At the r2SCAN + spin-orbit coupling level, monoclinic RbLiCd₃O₄ (#8) shows a VB spin splitting of 0.00 meV, a linear-in-k valence-band spin-splitting parameter of 0.18 eV Å and a spin-splitting energy ΔE (CB) of 0.00 meV.